Computed values

r2SCAN+rVV10 run on Hf₁₃Re₂Te₁₀ in No. 1, two dopants in close proximity (remark: doubtful) finished: interaction energy of the pair (negative for attraction) = 1.487 eV
CHGNet 0.3.0 (machine-learned potential) run on Al₂Fe₂₅ in No. 166, two solute atoms far from each other (remark: doubtful: the cells may differ in a second way, such as a distortion that only some of them made, so their differences needn't come from the stated change) finished: interaction energy of the pair (negative for attraction) = -0.101 eV